GaLaMg2Sn [No. 107]
functional: r2SCAN
remark: metallic, and in good metals electrons carry most of the heat
Pugh's ratio B/G: 1.91
longitudinal elastic wave velocity (v_l): 4.34 km/s
speed of sound (transverse waves): 2.41 km/s
average speed of sound: 2.69 km/s
T_Debye: 274 K
κ_min: 0.60 W m-1 K-1

CuAu-I ordered In0.5Ga0.5As [No. 115]
functional: HSE06 with spin–orbit coupling
thermopower S (undoped, T = 300 K): -792 μV K⁻¹
thermopower S (undoped, T = 600 K): -401 μV K⁻¹
thermopower S (undoped, T = 900 K): -260 μV K⁻¹

FeO6Pb2Zn [No. 146], +3% uniaxial deformation along [0001]
functional: HSE06
highest spin moment of any atom: 3.011 Bohr magnetons

KCuPaTe3 [Cmcm]
functional: r2SCAN+rVV10
energy above the ground-state hull: 0.0 meV/atom
cohesive energy per atom: 4.21 eV/atom
ρ: 6.22 g/cm³
ΔH_f (incl. SOC): -0.961 eV/atom

CsNaPaCl6 [P-31c]
functional: r2SCAN+rVV10
calculated smallest direct gap: 1.36 eV
calculated fundamental gap including spin–orbit effects: 1.08 eV

IrNi3Zr4 [No. 25]
functional: r2SCAN
volume-normalised absorption cross-section of a small spherical particle in water over 400–700 nm: 14 μm²/μm³
volume-normalised absorption cross-section of a small spherical particle in water over 700–1350 nm: 4.7 μm²/μm³

CrO6ScSr3 [No. 167], absolute temperature 300 K
functional: r2SCAN+U
frequency at which the normalised accumulated lattice thermal conductivity reaches 50%: 92 cm⁻¹
frequency at which the normalised accumulated lattice thermal conductivity reaches 90%: 311 cm⁻¹

Al2Mo [No. 65], constrained to the TaAl2 lattice
functional: PBEsol
lowest ω_opt(Γ) (< 0 if imaginary): 131.3 cm⁻¹

ordered Cd0.5Hg0.5BeS2 [No. 121]
functional: PBEsol
electron effective mass: 0.20 m₀

NbMoIr2Co4 [Cmmm]
functional: SevenNet-l3i5 (machine-learned potential)
ΔE_f: -0.2 eV/atom

IrAl6Si2 [P-62m]
functional: r2SCAN
ΔE_f: -0.3 eV/atom

U2Ru3Be [R-3m]
functional: r2SCAN
saturation magnetic polarisation J_s: 0.29 T
spin polarization ratio at the Fermi level: 46 %

LuRbS2 [No. 166], electrons in the conduction band
functional: HSE06 with spin–orbit coupling
absolute Seebeck coefficient S(T = 600 K) at doping level N = 1e+18 cm⁻³: -611 μV K⁻¹
absolute Seebeck coefficient S(T = 600 K) at doping level N = 1e+19 cm⁻³: -414 μV K⁻¹
absolute Seebeck coefficient S(T = 600 K) at doping level N = 1e+20 cm⁻³: -222 μV K⁻¹
absolute Seebeck coefficient S(T = 600 K) at doping level N = 1e+21 cm⁻³: -75 μV K⁻¹

CdCl12Mn5 [No. 12]
functional: r2SCAN+U+rVV10
Curie temperature (Tc): 9.5 K
magnetic ordering temperature in the mean-field approximation: 15 K
θ_CW: 11 K
spin-wave bandwidth: 2.7 meV

BaGaIr2P [No. 107]
functional: r2SCAN
ε_1 at 633 nm: 2.2
ε_2 at 633 nm: 15

Au4NiPt5 [No. 123]
functional: PBEsol
net spin moment: 0.1 μ_B/atom

LiCrGeO4 [Imma]
functional: r2SCAN
max. atomic moment: 2.41 Bohr magnetons
saturation magnetic polarisation J_s: 0.00 T
energy of the lowest non-ferromagnetic order relative to the ferromagnetic state: -19 meV per magnetic atom

GeN3Sr3 [No. 148], electrons in the conduction band
functional: r2SCAN with spin–orbit coupling
remark: The undoped crystal's own electrons and holes change the coefficient by 10 μV/K or more up to 10¹⁹ per cm³ at 600 K and up to 10²⁰ at 900 K, and the second set's often at heavier doping and lower temperature too. Those values hang on the gap, and on giving electrons and holes the same relaxation time. r2SCAN usually makes a gap too narrow. HSE06 gives these bands a gap of 0.79 eV
absolute Seebeck coefficient S(T = 600 K) at doping level N = 1e+18 cm⁻³: -127 μV K⁻¹
absolute Seebeck coefficient S(T = 600 K) at doping level N = 1e+19 cm⁻³: -341 μV K⁻¹
absolute Seebeck coefficient S(T = 600 K) at doping level N = 1e+20 cm⁻³: -193 μV K⁻¹
absolute Seebeck coefficient S(T = 600 K) at doping level N = 1e+21 cm⁻³: -55 μV K⁻¹

BaPt [No. 194]
functional: PBEsol
remark: without LO-TO splitting
highest Γ-point phonon frequency: 153 cm⁻¹

Na2O6TeTh [No. 148]
functional: r2SCAN with spin–orbit coupling
band gap E_g including spin-orbit coupling (r2SCAN): 4.01 eV

amorphous Si33S67
functional: r2SCAN+rVV10
remark: a learned potential made the glass; this method failed its lab check; its conductivities tend to be low
100 K thermal conductivity by the Allen-Feldman (AF) method: 0.163 W m-1 K-1
150 K thermal conductivity by the Allen-Feldman (AF) method: 0.194 W m-1 K-1
200 K thermal conductivity by the Allen-Feldman (AF) method: 0.213 W m-1 K-1
250 K thermal conductivity by the Allen-Feldman (AF) method: 0.227 W m-1 K-1
400 K thermal conductivity by the Allen-Feldman (AF) method: 0.247 W m-1 K-1
500 K thermal conductivity by the Allen-Feldman (AF) method: 0.253 W m-1 K-1

cesium hydroxide [No. 62], N dopant on an O site (N_O)
functional: r2SCAN with HSE06 band edges
zero-phonon transition energy for hole capture by the q = -1 defect: 3.46 eV
Franck–Condon shift for hole capture at charge -1: 0.85 eV
average vibrational quantum for hole capture by a center of charge -1: 74 meV
ΔE_b (classical, nonradiative hole capture, q = -1): 2.00 eV
PL peak position for radiative hole capture by the -1 charge state: 2.61 eV

CoFeSiTi [No. 216], biaxially strained by +1.5% in the (001) plane
functional: r2SCAN
DOS within ~0.2 eV of E_F: 0.400 states/eV per atom
mean Fermi speed: 2.704 10⁵ m/s
spin polarization P close to the Fermi level: 99.51 %
highest spin moment of any atom: 0.773 Bohr magnetons
E_strain: 4.726 meV/atom
⟨σ_∥⟩ (tension positive): 4.147 GPa

LaLu3S6 [No. 11]
functional: r2SCAN shifted to the HSE06 gap
long-wavelength index of refraction: 2.52
clamped-ion dielectric permittivity ε(∞): 6.34
refractive index at a wavelength of 589 nm: 2.68
Δn(λ → ∞): 0.023
optical anisotropy Δn (589 nm): 0.028
optical absorption edge at 1 μm⁻¹ (direct transitions only): 2.54 eV